Simulation summary

Formula & Symmetry & System & Method & Phonon contribution to the thermal conductivity along c at room temperature (Peierls–Boltzmann equation, GGA-PBEsol) [W/m·K] \\
\hline
MgGeP2 & #122 & temperature: 300 & PBEsol & 17.61 \\